Simulation summary

formula & symmetry & functional & theoretical direct gap E$_g$,dir with spin-orbit coupling included [eV] & observed \\
\hline
triclinic C$_2$H$_{10}$K$_4$N$_2$OPbSe$_4$ & P$\bar{1}$ & r²SCAN+rVV10 & 1.64 & - \\
cubic LiScPtGe & F$\bar{4}$3m & DFT (r2SCAN) & 1.28 & - \\
trigonal KNaHfF$_6$ & P$\bar{3}$1c & DFT (r2SCAN) & 8.11 & - \\
orthorhombic Tl$_2$PdBr$_3$Cl & Amm2 & r²SCAN+rVV10 & 1.19 & - \\
triclinic C$_8$H$_8$I$_2$NO$_2$Rh & P$\bar{1}$ & r²SCAN+rVV10 & 2.43 & - \\
orthorhombic HgS & Pmmn & r²SCAN+rVV10 & 0.35 & HgS (hexagonal, P3121): band gap = 2.0 eV (300 K) \\
Cs2ReO3Cl3 & Pnma & r²SCAN+rVV10 & 2.57 & - \\
In2SnSe3 & P21/m & r²SCAN+rVV10 & 0.61 & - \\